formula & symmetry & system & method & result & measured \\
\hline
perovskite Ti3AlN & - & (100) face, terminated by TiAl over Ti2N & r2SCAN & work function 4.04 eV & - \\
HfTeS & C2/m & temperature: 300, bands: hse06 & Boltzmann transport with scattering in proportion to the density of states (r2SCAN's bands fitted to HSE06's, with spin-orbit coupling) & Seebeck coefficient S at 300 K and zero doping for a scattering rate proportional to the density of states 78 μV/K & - \\
rhombohedral CoSc7Br12 & R-3 & - & r2SCAN+rVV10 & formation energy from the elements -1.69 eV atom⁻¹ & - \\
Sr2NiAsN & P4/mmm & - & r2SCAN & calculated band-gap energy 0.00 eV & - \\
cubic Ag3Sn2Ge3P6 & I-43m & C atom occupying a P lattice site & DD-RSH-CAM & acceptor ionization energy (0/−1) 0.02 eV; trap depth Ec − Et (0/−1) 0.38 eV & - \\
rhombohedral Cr2VMoO6 & R3 & - & r2SCAN+U & compression modulus 221 GPa & - \\
cubic SrAcZn2 & Fm-3m & - & r2SCAN & average formation energy E_f for a vacancy set 1.19 eV & - \\
cubic Tl6MnBr8 & Fm-3m & - & r2SCAN+U+rVV10 shifted to the HSE06 gap & direct absorption onset at α = 10 μm⁻¹ 3.86 eV; optical absorption coefficient for vertical transitions at a wavelength of 589 nm 0.00 per μm; maximum theoretical PV efficiency for a 0.5-micrometer-thick absorber (direct absorption only) 3.5 % & - \\
hexagonal Zr3Cu4P2 & P-62m & - & r2SCAN & intraband plasma frequency 2.91 eV; square root of the mean-square Fermi velocity 3.65 ×10⁵ m/s; resistivity–mean free path product (ρλ) 22.2 ×10⁻¹⁶ Ω m²; lowest plasma frequency ωp 2.22 eV; highest plasma frequency ωp in any direction 3.94 eV; ρλ along the most favorable axis 11.8 ×10⁻¹⁶ Ω m² & - \\
haidingerite (CaHAsO4·H2O) & - & vacant H site, Wyckoff 8d, x = 0.19, y = 0.24, z = 0.31, optimal growth conditions for forming this defect & r2SCAN+rVV10 with HSE06 band edges & defect formation energy with EF halfway between the VBM and CBM 0.98 eV & - \\
rhombohedral WFeCo4Al2 & R-3m & - & r2SCAN & near-EF spin polarization 98.54 %; maximum local spin moment 3.051 μB & - \\
tetragonal La2FeAgN & P4/mmm & - & r2SCAN+SOC & orbital moment μL of Fe for spins parallel to the c axis 0.060 μB & - \\
LaNiIn6 & P4/mmm & - & r2SCAN & nearest-neighbour In–In distance 2.71 Å; Ni–In nearest-neighbor distance 2.72 Å; La–In nearest-neighbor distance 3.52 Å & - \\
Y2MnCu3Ga4 & P-4m2 & - & r2SCAN & occupation n_4d per Y atom 2.1; barycentre of the filled part of the Y 4d band referenced to the Fermi energy -2.29 eV; occupation n_3d per Mn atom 5.5; barycentre of the filled part of the Mn 3d band referenced to the Fermi energy -2.98 eV; occupation n_3d per Cu atom 9.7; barycentre of the filled part of the Cu 3d band referenced to the Fermi energy -3.43 eV & - \\
monoclinic ZrSe3 & P21/m & at a temperature of 300 K & r2SCAN+rVV10 & median vg (heat carriers, lowest-κ direction) 1.5 km/s; κ-weighted median phonon lifetime for transport along the least conductive direction 60 ps & - \\
Ni2In-type CaH2 & - & - & HSE06+SOC & undoped Seebeck coefficient at 900 K in the density-of-states scattering model 721 μV/K & - \\
Ag3At2Cl & Imm2 & - & r2SCAN+rVV10 shifted to the HSE06 gap & calculated absorption onset relative to the band gap 0.68 eV; direct absorption onset at α = 10 μm⁻¹ 3.12 eV; optical absorption coefficient for vertical transitions at a wavelength of 589 nm 2.6 per μm; maximum theoretical PV efficiency for a 0.5-micrometer-thick absorber (direct absorption only) 14.5 % & - \\
orthorhombic CsMnCl3·2H2O & Pcca & - & r2SCAN+U & C44 5.5 GPa; C55 9.5 GPa; C66 6.6 GPa & - \\
moganite (SiO2) & - & (010) in-plane biaxial strain of +1.5% & r2SCAN+D3(BJ)-ATM & lowest zone-centre optic mode frequency (negative when imaginary) 63.20 cm-1; ⟨ε∞⟩ 2.375; directionally averaged long-wavelength refractive index 1.541 & unstrained SiO2 (amorphous): electronic permittivity 2.25; unstrained SiO2 (α-quartz, P3121): refractive index 1.5442 (at 589.2 nm) \\
KTbP4O12 & P21 & - & r2SCAN & wavenumber ν̃ of the most intense IR line 900 cm-1; IIR of the strongest band 1397 km/mol; IR intensity summed over all modes 13187 km/mol; frequency of the highest polar LO mode 1337 cm-1 & - \\
rhombohedral CdAlSbS & R3m & S-on-Sb antisite & r2SCAN+rVV10 with HSE06 band edges & trap level Et − Ev (+1/0) 1.02 eV; donor ionization energy (+1/0) 0.02 eV & - \\
monoclinic Ti16C5N3 & Cm & - & r2SCAN & C11 295 GPa; C12 119 GPa; C13 83.9 GPa; C22 303 GPa; C23 81.7 GPa; C33 325 GPa & - \\
cubic YAg3Ti4O12 & Im-3 & - & r2SCAN & calculated band gap of the insulating spin channel 1.54 eV & - \\
triclinic C6H16CoN10O8 & P-1 & - & HSE06 & calculated band-gap energy 4.93 eV & - \\